Compound	Space group	Functional	Result
SrCaSiO4	Pnma	DFT-r2SCAN	unit cell volume (28 atoms) 411.0 Å³; volume per atom 14.68 Å³
MgMn2S4	Fd-3m	DFT (LDA)	unit cell volume 926.9 Å³; number of formula units Z 8
FeSi-type CoSi	-	DFT-PBE	unit cell volume (8 atoms) 86.78 Å³
TlPF4	C2	DFT-PBEsol	unit cell volume 219.8 Å³; number of atoms in the cell 12
La12Ni6Al	Im-3	DFT-r2SCAN	unit cell volume (Z = 2) 1055 Å³
Al3GaP4	P-43m	PET-OMAD-S+D3(BJ) (machine-learned potential)	unit cell volume 158.9 Å³; number of formula units Z 1
CaFeSiB3	I4/mmm	DFT-r2SCAN	unit cell volume (24 atoms) 302.6 Å³
K2BaGe4	R3m	DFT-r2SCAN	unit cell volume (hexagonal axes) 695.3 Å³; number of formula units Z 3